Simulation summary

1. L12 TiPt3 (Pm-3m), ε_[110] = -3%, uniaxial: LAK mean Fermi velocity ⟨vF⟩ 2.777 10⁵ m/s, ΔE vs. the undeformed cell 14.10 meV per atom, σ (uniaxial, tension positive) -10.66 GPa
2. NaLiWO4 (I-4): GW (G₀W₀@HSE06) computed minimum direct band gap 8.057 eV
3. CdAlSbS (R3m), Cd vacancy: r2SCAN+rVV10 with HSE06 band edges (remark: further charges may be stable) (1-/2-) level relative to the valence band maximum 0.62 eV, (1-/2-) level's depth below the conduction band minimum 0.43 eV
4. KNaMoO2F4 (P4/nmm): r2SCAN shifted to the HSE06 gap photon energy hν at the 1 per micron onset of direct absorption 3.90 eV, computed excess of the optical onset over the energy gap 0.54 eV, photon energy hν at the 10 per micron onset of direct absorption 5.55 eV, α_dir(589 nm) 0.00 per μm, theoretical maximum power conversion efficiency of a 0.5 μm thick solar cell from direct absorption 0.2 %
5. SrSnSe2F (P4/nmm): DFT-r2SCAN computed E_gap with SO coupling 0.00 eV
6. CaPtGaSn (Amm2): DFT-r2SCAN C44 36.7 GPa, C55 42.5 GPa, C66 70.7 GPa
7. LiAc2USe6 (R3): r2SCAN+rVV10 shifted to the HSE06 gap refractive index at 589 nm (E ⊥ c) 2.87, index of refraction for c-polarized light (589 nm) 2.82
8. AgMgRhF6 (P-31c), at T = 300 K: DFT-r2SCAN κph ∥ a 2.6 W/m·K, b-direction phonon thermal conductivity kph 2.6 W/m·K, lattice thermal conductivity κl in the c direction 1.1 W/m·K
9. HfIr6Al5 (Immm): DFT-r2SCAN reflectivity for light of wavelength 450 nm 41 %, reflectivity for light of wavelength 550 nm 46 %, reflectivity for light of wavelength 633 nm 51 %, reflectivity for light of wavelength 650 nm 52 %
10. La2Ru2Zn3 (C2/m): DFT-r2SCAN phonon energy at 50% accumulation of the 77 K electrical resistivity 8.6 meV
11. MoOBr2I2 (C2/m), +1.5% biaxial strain in the (001) plane: r2SCAN+rVV10 (remark: without LO-TO splitting) highest optical phonon frequency at Γ 425 1/cm
12. iron monoselenide (P2/c): DFT-HSE06 computed Eg (direct) 1.19 eV